Compound & Space group & System & Theory & Result \\
\hline
GaHf$_{3}$Sc$_{2}$Sb$_{3}$ & No. 193 & element: Sb & r2SCAN+rVV10, harmonic & upper edge divided by lower edge of the lowest-frequency gap in the r2SCAN phonon spectrum (set to 1 without a gap) 1; vibrational zero-point energy at the r²SCAN level 28.0 meV/atom; DFT (r2SCAN) vibrational entropy at T = 298 K 323.1 J/(mol K); centroid of the Sb-projected phonon DOS calculated with r2SCAN 136 cm^-1; antimony mean force constant ⟨F⟩ calculated with r2SCAN 145 N/m; square root of the one-axis MSD of antimony atoms at 0 K calculated with the r²SCAN functional 0.0339 angstrom \\
Pt6Cu2B & Fm-3m & - & r2SCAN & E above hull 41 meV/atom; cohesive energy E$_{c}$ 5.50 eV/atom; DOS at the Fermi level 0.78 per eV per atom; band-structure Sommerfeld coefficient γ$_{band}$ 16.65 mJ/(mol K²); theoretical density 17.17 g/cc; E$_{form}$ (SOC) -0.129 eV/atom \\
AlInBSb$_{3}$ & No. 8 & - & PET-OMAD-S (machine-learned potential) & lowest zone-centre optic mode frequency (negative when imaginary) 48.28 cm^-1; directionally averaged linear coefficient of thermal expansion (CTE) at 300 K 4.605 ppm/°C; Grüneisen parameter at 300 K 0.565; C$_{p}$ at 300 K 134.52 J/(mol K); S_298.15 203.64 J/(mol K) \\
VW$_{3}$Se$_{8}$ & No. 187 & under biaxial strain of -0.8% in the (10$\bar{1}$0) plane & PBEsol+DMFT & electronic specific-heat coefficient γ 14.22 mJ/(mol K²) \\
InCo$_{2}$Nb$_{2}$Sb & No. 122 & - & r2SCAN & 50 K vibrational entropy 11.4 J/(mol K); 100 K vibrational entropy 48.6 J/(mol K); 200 K vibrational entropy 123.0 J/(mol K); 298 K vibrational entropy 175.8 J/(mol K); 600 K vibrational entropy 276.6 J/(mol K); 1000 K vibrational entropy 351.6 J/(mol K) \\
Al$_{4}$CuRhSc$_{2}$ & No. 38 & - & r2SCAN & E above hull 13 meV/atom; cohesive energy E$_{c}$ 4.67 eV/atom; DOS at the Fermi level 0.42 per eV per atom; band-structure Sommerfeld coefficient γ$_{band}$ 7.84 mJ/(mol K²); theoretical density 4.55 g/cc \\
AgIrTi$_{2}$ & No. 123 & fixed Sc$_{2}$IrAg cell & PBEsol+DMFT & electronic specific-heat coefficient γ 16.760 mJ/(mol K²) \\
Mo$_{3}$Te$_{4}$ & No. 148 & - & r2SCAN & E above hull 0.0 meV/atom; cohesive energy E$_{c}$ 4.01 eV/atom; DOS at the Fermi level 0.31 per eV per atom; band-structure Sommerfeld coefficient γ$_{band}$ 5.18 mJ/(mol K²); theoretical density 7.17 g/cc; E$_{form}$ (SOC) -0.302 eV/atom \\